ErPdSn (space group P-62m)
functional: ab initio molecular dynamics (r2SCAN, at a learned potential's melting point)
heat of fusion by ab initio dynamics: 81.3 kJ/mol
change of volume on melting: 8.4 %
volume of the crystal at the calculated melting point, by ab initio dynamics: 22.54 Å³ per atom
density of the melt at the calculated melting point, by ab initio dynamics: 8.89 g/cm³
mean diffusion coefficient of the melt's atoms at the calculated melting point, by ab initio dynamics: 1.0 10⁻⁵ cm²/s
density of states at the Fermi level of the melt at the calculated melting point, by ab initio dynamics: 0.50 per eV and atom

ScNiSi3 (space group Cmmm)
functional: ab initio molecular dynamics (r2SCAN, at a learned potential's melting point)
heat of fusion by ab initio dynamics: 185.0 kJ/mol
change of volume on melting: 6.1 %
volume of the crystal at the calculated melting point, by ab initio dynamics: 15.90 Å³ per atom
density of the melt at the calculated melting point, by ab initio dynamics: 3.70 g/cm³
mean diffusion coefficient of the melt's atoms at the calculated melting point, by ab initio dynamics: 3.1 10⁻⁵ cm²/s
density of states at the Fermi level of the melt at the calculated melting point, by ab initio dynamics: 0.48 per eV and atom

La8GeAs5 (space group I-4)
functional: ab initio molecular dynamics (r2SCAN+rVV10, at a learned potential's melting point)
heat of fusion by ab initio dynamics: 396 kJ/mol
change of volume on melting: 7.9 %
volume of the crystal at the calculated melting point, by ab initio dynamics: 30.27 Å³ per atom
density of the melt at the calculated melting point, by ab initio dynamics: 5.66 g/cm³
mean diffusion coefficient of the melt's atoms at the calculated melting point, by ab initio dynamics: 1.4 10⁻⁵ cm²/s
density of states at the Fermi level of the melt at the calculated melting point, by ab initio dynamics: 0.78 per eV and atom

Zn2SeS (space group P-4m2), temperature: melting, phases: both
functional: ab initio molecular dynamics (r2SCAN, at a learned potential's melting point)
heat of fusion by ab initio dynamics: 107.6 kJ/mol
change of volume on melting by ab initio dynamics: 21.5 %
density of the melt at the calculated melting point, by ab initio dynamics: 3.72 g/cm³
mean diffusion coefficient of the melt's atoms at the calculated melting point, by ab initio dynamics: 2.1 10⁻⁵ cm²/s
density of states at the Fermi level of the melt at the calculated melting point, by ab initio dynamics: 0.01 per eV and atom
volume of the crystal at the calculated melting point, by ab initio dynamics: 22.24 Å³ per atom